DFT (r2SCAN) predicts that Gd4C2Cl3 (Pnma) has an average Bader volume of Gd of 17.2 Å³, an average Bader volume of C of 19.5 Å³ and an average Bader volume of Cl of 28.9 Å³.
DFT (r2SCAN) gives Cs4ZnP2 (R-3m) ((0001) biaxial strain, ε = +1.6%) a lowest Γ-point phonon frequency excluding acoustic modes (imaginary reported as negative) of 30.12 cm^-1, an ε∞ (isotropic average) of 4.571 and an isotropically averaged refractive index n(λ → ∞) of 2.138.
DFT (r2SCAN) gives NaPuSiS4 (P-1) a magnitude of the spin contribution to the plutonium magnetic moment in the presence of SOC of 4.57 Bohr magnetons and a net spin magnetisation including spin-orbit coupling of 4.85 μB per formula unit.
DFT (r2SCAN) predicts that the (1 1 0) face of Hf3PtC2 (C2/m) has a specific surface energy of 1.89 J/m².